Crystal & Space group & Method & Remark & Result \\
\hline
HfNi$_4$Hg & #216 & PET-OMat-S (machine-learned potential) & - & volume of the unit cell (Z = 4) 324.4 Å³ \\
Ti$_4$NO & #109 & PET-OMat-S (machine-learned potential) & - & cell volume V (24 atoms) 298.2 Å³ \\
SrCaCl$_4$ & #65 & SCAN+rVV10 & - & unit cell volume 365.1 Å³; number of formula units Z 2; volume per atom 30.43 Å³ \\
YAgZn & C2/m & r2SCAN meta-GGA & - & unit cell volume 249.6 Å³; number of formula units Z 4 \\
MgNb4Sn2Ge & I4/mcm & r2SCAN meta-GGA & - & unit cell volume 589.8 Å³; number of formula units Z 4 \\
MgPbSnTe$_3$ & #156 & DFT (PBEsol) & - & conventional cell volume 181.3 Å³; number of atoms in the cell 6 \\
CaCu$_2$S$_2$ & #164 & MACE-MPA-0 (machine-learned potential) & - & unit cell volume 87.96 Å³; number of formula units Z 1 \\
UCdO$_4$ & #65 & HSE06 hybrid DFT & - & unit cell volume (12 atoms) 170.4 Å³ \\
ordered AlP$_{0.5}$As$_{0.5}$ & #8 & DFT (PBEsol) & - & unit cell volume (8 atoms) 172.9 Å³ \\
Co & Fm-3m & WC & - & conventional cell volume (4 atoms) 41.80 Å³ \\
SnTi2Se6 & R-3 & rVV10 & - & unit cell volume (hexagonal axes) 653.7 Å³; number of formula units Z 3; volume per atom 24.21 Å³ \\
AgCNS & #15 & r2SCAN meta-GGA & doubtful: it relaxed to a cell whose proportions differ from the given one's by over 8% & unit-cell volume 572.2 Å³; number of formula units Z 8 \\
Nb$_6$GaPt & #200 & DFT (PBEsol) & - & unit cell volume 134.6 Å³; number of atoms in the cell 8 \\
Sr$_3$CaF$_8$ & #139 & r2SCAN meta-GGA & - & unit cell volume 371.3 Å³; number of formula units Z 2; volume per atom 15.47 Å³ \\
Ca2Si3GeO10 & P-1 & rigid-ion Morse (force field) & - & volume of the conventional unit cell (16 atoms) 173.0 Å³ \\
B2 MgSc & #221 & DFT (PBEsol) & - & cell volume V (Z = 1) 45.11 Å³; volume per atom 22.55 Å³ \\
GdAsO & #38 & r2SCAN meta-GGA & - & unit cell volume (24 atoms) 457.7 Å³ \\
NaSrMnRuO6 & P1 & r²SCAN+U & - & unit cell volume (Z = 1) 109.9 Å³ \\
CsAlO2 & I41/amd & mBEEF & - & volume of the unit cell 270.7 Å³; number of formula units Z 4 \\
La2Mg7Cd & C222 & DFT (PBEsol) & - & conventional cell volume 526.4 Å³; number of formula units Z 2; volume per atom 26.32 Å³ \\
BaPb$_5$Te$_6$ & #12 & r²SCAN+rVV10 & - & unit cell volume (24 atoms) 856.8 Å³; volume per atom 35.70 Å³ \\
AgAl3 & Cmmm & DFT (PBE) & - & unit cell volume (Z = 2) 134.7 Å³; volume per atom 16.83 Å³ \\
CsRbPuBr$_6$ & #9 & r²SCAN+U & - & volume of the conventional unit cell (36 atoms) 1357 Å³; volume per atom 37.70 Å³ \\
LaScNi2Ga2 & P-3m1 & DFT-LDA & - & volume of the conventional unit cell (6 atoms) 103.6 Å³ \\
Mg$_2$PaPuO$_8$ & #65 & r2SCAN meta-GGA & - & unit-cell volume 303.4 Å³; number of formula units Z 2 \\
Y$_2$Ir$_2$Si & #15 & r2SCAN meta-GGA & - & cell volume (Z = 4) 394.4 Å³ \\
AuB & P-3m1 & MS0 & - & conventional cell volume (4 atoms) 50.08 Å³ \\
Sr$_2$PbSnO$_6$ & #123 & DFT (PBEsol) & - & unit cell volume (10 atoms) 142.9 Å³ \\
SiC & #164 & r2SCAN meta-GGA & - & volume of the conventional unit cell (Z = 8) 168.0 Å³ \\
B1 GaAs & - & PET-OMat-S (machine-learned potential) & - & unit-cell volume (8 atoms) 156.4 Å³; volume per atom 19.55 Å³ \\
Ca$_4$AgTe$_5$ & #156 & r2SCAN meta-GGA & - & unit-cell volume 324.1 Å³; number of atoms in the cell 10 \\
BaMgNi$_4$P$_4$ & #123 & r2SCAN meta-GGA & - & cell volume V 156.8 Å³; number of formula units Z 1; volume per atom 15.68 Å³ \\